Calculated properties

tetragonal Ti<sub>2</sub>Ni (I4/mmm, #139) was studied in HSE06 hybrid DFT, where its lowest optical phonon frequency at Γ (imaginary shown as negative) equals 170.3 cm^-1.
Within r2SCANh, tetragonal CaFeO<sub>4</sub> (calcium ferrate(VI)) (I-4, #82) (lattice fixed to that of CaRuO<sub>4</sub>) is found to have a calculated electronic band gap of 2.50 eV.
orthorhombic Hf<sub>2</sub>ZrIrAu<sub>2</sub>Ga<sub>3</sub> (Amm2, #38) was studied in r2SCAN meta-GGA, where its ε<sub>2</sub> at 3 eV excluding the intraband (Drude) term equals 15 and its ε<sub>2</sub> at 5 eV excluding the intraband (Drude) term equals 12.
Within r2SCAN meta-GGA, half-Heusler ScNiSb is found to have an energy above the convex hull of 0.0 meV atom⁻¹, an energy of cohesion of 4.73 eV/atom, a density of 6.67 g cm⁻³ and an energy of formation including the spin-orbit interaction of -0.983 eV/atom.
Within r2SCAN meta-GGA, monoclinic Tl<sub>2</sub>Mg(SO<sub>4</sub>)<sub>2</sub>·6H<sub>2</sub>O (P2<sub>1</sub>/c, #14) is found to have an average volume of thallium atoms by Bader partitioning of 31.2 Å^3, an average volume of magnesium atoms by Bader partitioning of 4.6 Å^3, an average volume of hydrogen atoms by Bader partitioning of 1.7 Å^3, an average volume of sulfur atoms by Bader partitioning of 3.6 Å^3 and an average volume of oxygen atoms by Bader partitioning of 17.3 Å^3.
Within r2SCAN+rVV10, NaYS<sub>2</sub>(10-14) (R-3m)/SrBi<sub>2</sub>Ta<sub>2</sub>O<sub>9</sub>(100) (Cmc2<sub>1</sub>) is found to have a d<sub>min</sub> (film–substrate) of 2.20 Å and an interface dipole potential of -1.55 eV.
The point defect V<sub>B</sub> in tetragonal Cu<sub>2</sub>AlBS<sub>4</sub> (I-4, #82) (growth conditions most conducive to defect formation) was studied in r2SCAN with HSE06 band edges, where its formation energy E<sub>f</sub> of the defect with charge -3 for a Fermi level at the top of the valence band equals 6.44 eV.
triclinic Co<sub>3</sub>(SeO<sub>3</sub>)<sub>3</sub>·H<sub>2</sub>O (P-1, #2) was studied in r2SCAN+U, where its shortest H–O distance equals 0.97 Å, its shortest Se–O distance equals 1.67 Å and its shortest Co–O distance equals 1.99 Å.
monoclinic KNaNbF<sub>6</sub> (C2/c, #15) was studied in r2SCAN meta-GGA, where its shortest Nb–F distance equals 1.98 Å, its shortest Na–F distance equals 2.29 Å and its shortest K–F distance equals 2.66 Å.
Within r2SCAN meta-GGA, the (1 0 1) tetragonal Ca<sub>6</sub>MgAl surface (I4/mmm, #139) (a half layer of Mg termination above Ca) is found to have a γ<sub>surf</sub> of 0.63 J/m^2.
cubic Zr<sub>3</sub>NbNi<sub>2</sub> (Fd-3m, #227) (spin-orbit: if heavy) was studied in isotropic Eliashberg theory in r2SCAN, where its T<sub>c</sub> (isotropic Migdal–Eliashberg) equals 11.1 K.
tetragonal K<sub>5</sub>CoPoO<sub>2</sub> (P4/mmm, #123) was studied in r2SCAN+rVV10 shifted to the HSE06 gap, where its calculated absorption threshold measured from the band-gap energy equals 0.00 eV, its direct absorption onset at α = 10 μm⁻¹ equals 2.52 eV, its α at 589 nm (direct transitions only) equals 0.00 per μm and its limiting efficiency of a 0.5-micrometre-thick solar cell based on the direct absorption spectrum equals 16.2 %.